Simulation summary

Crystal, Space group, System, Method, Remark, Result
Al3 Pd4 Ti1, R-3m, "substitutional Sn impurity at the Al site (site 1 of 2), 1-in-12 replacement", mBEEF, -, density of states within about 0.4 eV of the Fermi level 0.471 states/eV per atom
Co1 Ir2 Rh9, P4/mmm, "neutral Ir on the Co site, simulation box of 48 atoms", DFT-PBEsol, not the ground state, density of states within about 0.4 eV of the Fermi level 1.263 states/eV per atom; spin polarisation near the Fermi level -1.31 %; net spin moment of the cell 5.806 μB; largest spin moment on one atom 1.620 μB
Cd1 Hg1 S2, P4/nmm, (2+2) SL, DFT-PBEsol, -, density of states within about 0.4 eV of the Fermi level 0.343 states/eV per atom
Co3 Fe4 Mn1, R-3m, "neutral Co-site vacancy, simulation box of 32 atoms", DFT-r2SCAN, -, density of states within about 0.4 eV of the Fermi level 0.515 states/eV per atom; spin polarisation near the Fermi level -36.45 %; net spin moment of the cell 75.61 μB; largest spin moment on one atom 3.414 μB